Computed values

## GaAl2Sb3 (Immm)
PET-OMAD-S (machine-learned potential) results
volume of the conventional unit cell: 270.5 Å³
number of formula units Z: 2

## K2Dy2USe6 (C2/m)
r2SCAN+rVV10 results
volume of the conventional unit cell (22 atoms): 682.9 Å³
volume per atom: 31.04 Å³

## RuInGa2 (P2_1/c)
r2SCAN+rVV10 results
volume of the conventional unit cell (Z = 4): 303.2 Å³

## KTaO2 (P63/mmc)
MACE-MPA-0 (machine-learned potential) results
volume of the conventional unit cell: 103.5 Å³
number of atoms in the cell: 8
volume per atom: 12.93 Å³

## Sb2Se2Te (R3m)
r2SCAN+D4 results
volume of the conventional unit cell (hexagonal axes, 15 atoms): 435.8 Å³

## OsSnS (Pmn21)
vdW-DF-cx results
volume of the conventional unit cell (6 atoms): 109.9 Å³

## PbZn3Se2Te2 (Cm)
HISS results
volume of the conventional unit cell: 453.2 Å³
number of atoms in the cell: 16

## C7H8OS2 (Pca2_1)
r2SCAN+rVV10 results
volume of the conventional unit cell: 710.6 Å³
number of atoms in the cell: 72

## Y2CoGa8 (P4/mmm)
DFT (LDA) results
volume of the conventional unit cell (11 atoms): 184.7 Å³
volume per atom: 16.79 Å³

## PdIn2 (R3m)
DFT-PBE results
volume of the conventional unit cell (hexagonal axes): 192.6 Å³
number of atoms in the cell: 9
volume per atom: 21.40 Å³

## PdIBr (Pc)
r2SCAN+rVV10 results
volume of the conventional unit cell (Z = 2): 172.9 Å³

## Al3In3Sb4As2 (P3m1)
PET-OMat-S (machine-learned potential) results
volume of the conventional unit cell (12 atoms): 371.5 Å³
volume per atom: 30.96 Å³

## RhWO2S2 (Cmmm)
PET-MAD-S 1.6 (machine-learned potential) results
volume of the conventional unit cell: 170.0 Å³
number of atoms in the cell: 12

## Se5S3 (P1)
rev-vdW-DF2 results
volume of the conventional unit cell: 213.1 Å³
number of formula units Z: 1
volume per atom: 26.63 Å³

## SrHg3Ti4O12 (R3)
r2SCANh results
volume of the conventional unit cell (hexagonal axes, 60 atoms): 686.4 Å³

## Heusler AuAgZn2
revTPSS results
volume of the conventional unit cell: 237.8 Å³
number of formula units Z: 4
volume per atom: 14.87 Å³

## Ba4ZnO (Cmcm)
DFT-PBEsol results
volume of the conventional unit cell: 999.3 Å³
number of formula units Z: 4
volume per atom: 41.64 Å³

## TiPdPtTe3Se3 (R3)
rVV10 results
volume of the conventional unit cell (hexagonal axes): 677.2 Å³
number of formula units Z: 3
volume per atom: 25.08 Å³

## Ba2RuTaO6 (Fm-3m)
MACE-MPA-0 (machine-learned potential) results
volume of the conventional unit cell: 553.2 Å³
number of formula units Z: 4

## TiAl3-type VPt3
RPBE results
volume of the conventional unit cell (8 atoms): 122.1 Å³

## CaB2C2 (I4/mcm)
r2SCAN+rVV10 results
volume of the conventional unit cell (Z = 4): 209.4 Å³
volume per atom: 10.47 Å³

## Li4BiS2Br3 (R-3m)
r2SCAN+D4 results
volume of the conventional unit cell (hexagonal axes, 30 atoms): 623.7 Å³

## Ir4PdPtNi2Si8 (Cm)
DFT-PBE results
volume of the conventional unit cell (Z = 2): 453.9 Å³

## NiCoCl4 (Imma)
r2SCAN+U+rVV10 results
volume of the conventional unit cell: 487.4 Å³
number of atoms in the cell: 24